Simulation summary

Calculations on KHf2(PO4)3 (R-3c) (at 300 K) with DFT (r2SCAN) yield a lattice thermal conductivity κ$_L$ in the a direction of 1.3 W/(m K), a lattice thermal conductivity along the b axis of 1.3 W/(m K) and a lattice thermal conductivity κ$_l$ in the c direction of 1.1 W/(m K).
Calculations on Cu$_2$SeSiTe$_2$ (Cmc2$_1$, no. 36) with r2SCAN + SOC (remark: The undoped crystal's own electrons and holes change the coefficient by 10 μV/K or more up to 10¹⁹ per cm³ at 600 K and up to 10²⁰ at 900 K, and the second set's often at heavier doping and lower temperature too. Those values, of which some even have their sign reversed, hang on the gap, and on giving electrons and holes the same relaxation time. r2SCAN usually makes a gap too narrow. HSE06 gives these bands a gap of 0.94 eV) yield a Seebeck coefficient S of the undoped material at 300 K of -175 μV K⁻¹, a Seebeck coefficient S of the undoped material at 600 K of -113 μV K⁻¹ and a Seebeck coefficient S of the undoped material at 900 K of -69 μV K⁻¹.
With r2SCAN+rVV10, we obtain for the (100) facet of CuPrSe$_3$Sr (Pnma, no. 62) a surface formation energy of 0.8 J/m2.
With r2SCAN with HSE06 band edges, we obtain for a vacancy on the Cu sublattice (V$_{Cu}$) in Cu$_2$O$_2$Sr (I4$_1$/amd, no. 141) (optimal growth conditions for forming the defect) (remark: further charges may be stable) an energy of formation for net charge 0 with the electron chemical potential at the VBM of 1.53 eV and an energy of formation for net charge -1 with the electron chemical potential at the VBM of 2.01 eV.
With DFT (r2SCAN), we obtain for the (20$\bar{1}$) facet of ordered SrIn$_{0.5}$Al$_{1.5}$ (Cm, no. 8) (top layer Sr, then Al and Al and, on the other side, top layer Sr, then Al and In) an average surface energy of 0.66 J/m2 and a directionally averaged mean tensile surface stress f of 0.8 N/m.
Calculations on Ba$_5$Mn$_5$O$_{13}$ (P4/m, no. 83) (at the lattice parameters of Sr$_5$Mn$_5$O$_{13}$) with r2SCAN+rVV10 yield a total magnetic moment per atom of 0.8 Bohr magnetons per atom.
Calculations on an Al-for-Hg substitution (Al$_{Hg}$) (site 3 of 4) in ordered Mg$_{0.2}$Hg$_{0.8}$Te (Cm, no. 8) (1-in-12 replacement) with DFT (r2SCAN) yield a calculated gap between the highest occupied and lowest unoccupied levels of 0.000 eV.
With DFT (r2SCAN), we obtain for Al$_2$Cu$_8$Ga (C2/m, no. 12) a Cu 3d PDOS at E$_F$ (states/eV/Cu atom) of 0.091, a Ga 4s PDOS at E$_F$ (states/eV/Ga atom) of 0.067, a Ga 4p PDOS at E$_F$ (states/eV/Ga atom) of 0.50 and an Al 3p PDOS at E$_F$ (states/eV/Al atom) of 0.36.
Calculations on Ti3Pt (Pm-3n) (+2% biaxial strain in the (111) plane, other dimensions held) with PET-OMAD-S (machine-learned potential) (remark: without LO-TO splitting) yield a top zone-centre optical mode of 301 cm⁻¹.
With DFT (r2SCAN), we obtain for BaCuP$_2$Pd (I$\bar{4}$m2, no. 119) a plasma frequency ω$_p$ of 4.07 eV, a root-mean-square Fermi velocity of 6.59 ×10⁵ m/s, a ρ·λ of 19.7 ×10⁻¹⁶ Ω m², a plasma frequency along the direction where it is lowest of 4.01 eV, a maximum Drude plasma frequency of 4.20 eV and a resistivity scaling figure of merit ρλ for the best axis of 17.9 ×10⁻¹⁶ Ω m².
Calculations on a Cu-on-Ti antisite (Cu$_{Ti}$) in Cu$_2$Te$_3$Ti (C2/m, no. 12) (optimal growth conditions for forming the defect) with r2SCAN with HSE06 band edges (remark: further charges may be stable) yield a midgap formation energy of 0.86 eV.
Calculations on Al$_2$Au$_3$NiZr$_2$ (P3m1, no. 156) with DFT (r2SCAN) yield a formation energy per atom of -0.6 eV/atom.
Calculations on W(110) on BaF2(111) (fluorite structure) with r2SCAN+rVV10 (remark: this method failed a lab check: a work of adhesion's change between two substrates) yield a separation work of 0.78 J/m2, an effective work of adhesion min(W$_{sep}$, 2γ_metal) of 0.78 J/m2 and an angle of contact of 143 deg.
Calculations on Ca2ScAgO4 (P4/mmm) with hybrid DFT (HSE06) yield a calculated smallest valence-to-conduction band gap at the same k-point of 3.450 eV.
Calculations on TiNi12 (I4/mmm) with DFT (r2SCAN) yield a formation energy per atom of 0.0 eV/atom.
With PBEsol+D3(BJ), we obtain for AgF$_6$Sb (R$\bar{3}$, no. 148) (under an applied pressure of 3 GPa) a wavenumber of the lowest-lying optical phonon at the Brillouin zone centre (negative if imaginary) of 78.75 cm⁻¹.